Simulation summary

Compound, Space group, Method, Result
SnCs2Se2S, C2/m, r2SCAN+rVV10, cell volume 919.0 Å³; number of formula units Z 4; volume per atom 38.29 Å³
Ti4N, Pm-3m, OFR2, volume of the conventional unit cell (Z = 1) 71.11 Å³